Simulation summary

compound & space group & observed & method & result \\
\hline
Heusler Co$_2$GaMn & Fm-3m & ordered moment = 3 μB (L21, for Mn) & r2SCAN & density of states within about 0.2 eV of the Fermi energy 0.583 states/eV per atom; mean Fermi speed 2.288 10⁵ m/s; spin polarisation near the Fermi level 28.59 %; maximum site-projected spin moment 2.837 μ_B \\
triclinic C$_9$H$_{10}$Br$_2$N$_2$O$_3$ & P-1 & - & r2SCAN+rVV10 & calculated smallest valence-to-conduction band separation at the same k-point 3.45 eV \\